First-principles data

Compound & Symmetry & Method & Result \\
\hline
MgCo4Si6 & I-42m & DFT (r2SCAN) & cobalt 3d density of states at the Fermi energy per eV per cobalt atom 0.27; silicon 3p density of states at the Fermi energy per eV per silicon atom 0.11 \\
LaPt$_3$Au$_9$ & C2/m, No. 12 & DFT (r2SCAN) & lanthanum 5d density of states at the Fermi energy per eV per lanthanum atom 0.25; lanthanum 4f density of states at the Fermi energy per eV per lanthanum atom 0.043; platinum 5d density of states at the Fermi energy per eV per platinum atom 0.30; gold 5d density of states at the Fermi energy per eV per gold atom 0.077 \\
CsRbAgF$_4$ & Cmcm, No. 63 & DFT (r2SCAN) & silver 4d density of states at the Fermi energy per eV per silver atom 0.37; fluorine 2p density of states at the Fermi energy per eV per fluorine atom 0.063 \\
Ni10GaB3 & Fm-3m & DFT (r2SCAN) & nickel 3d density of states at the Fermi energy per eV per nickel atom 0.62; gallium 4s density of states at the Fermi energy per eV per gallium atom 0.035; gallium 4p density of states at the Fermi energy per eV per gallium atom 0.23; boron 2p density of states at the Fermi energy per eV per boron atom 0.13 \\
CaAu$_2$Ga & P6$_3$/mmc, No. 194 & DFT (r2SCAN) & calcium 3d density of states at the Fermi energy per eV per calcium atom 0.26; gold 5d density of states at the Fermi energy per eV per gold atom 0.065; gallium 4s density of states at the Fermi energy per eV per gallium atom 0.060; gallium 4p density of states at the Fermi energy per eV per gallium atom 0.62 \\
Ni$_6$Rh$_2$Pt & C2/m, No. 12 & DFT (r2SCAN) & nickel 3d density of states at the Fermi energy per eV per nickel atom 1.13; rhodium 4d density of states at the Fermi energy per eV per rhodium atom 0.86; platinum 5d density of states at the Fermi energy per eV per platinum atom 0.70 \\
Sc$_5$Te & Cm, No. 8 & DFT (r2SCAN) & scandium 3d density of states at the Fermi energy per eV per scandium atom 0.69; tellurium 5s density of states at the Fermi energy per eV per tellurium atom 0.005; tellurium 5p density of states at the Fermi energy per eV per tellurium atom 0.051 \\
La$_5$Ni$_2$Ge & I4/mcm, No. 140 & DFT (r2SCAN) & lanthanum 5d density of states at the Fermi energy per eV per lanthanum atom 0.77; lanthanum 4f density of states at the Fermi energy per eV per lanthanum atom 0.076; nickel 3d density of states at the Fermi energy per eV per nickel atom 0.28; germanium 4s density of states at the Fermi energy per eV per germanium atom 0.027; germanium 4p density of states at the Fermi energy per eV per germanium atom 0.22 \\